First-principles data

hexagonal La2O3 (P-3m1), F on O's site next to interstitial O
functional: HSE06
remark: F_O–O_i(-1) has rearranged away from the named sites
pair binding energy (E_F = E_v + E_g/2, positive if bound): 1.17 eV

orthorhombic lead tetraborate (Pmn2_1, No. 31), point defect Tl_Pb
functional: HSE06
(+1/0) level relative to the valence band maximum: 0.97 eV
(+1/0) level's depth below the conduction band minimum: 4.65 eV
(0/-1) level relative to the valence band maximum: 1.57 eV
(0/-1) level's depth below the conduction band minimum: 4.06 eV

Ti3Mn2Ge3 (P63/mcm)
functional: r2SCAN
Ge 4p PDOS per atom integrated over occupied states: 3.3
centroid of the occupied Ge 4p PDOS (E_F = 0): -3.69 eV

tetragonal Tl3PbCl5 (P4_1, No. 76)
functional: r²SCAN and r²SCAN+rVV10
optical permittivity ε_opt: 4.59
ε_ionic: 24.7
index of refraction: 2.14
refractive index anisotropy (Δn): 0.020
below-gap reflectance: 0.132
electronic part of the polarisability (α_el): 33.4 Å³ per formula unit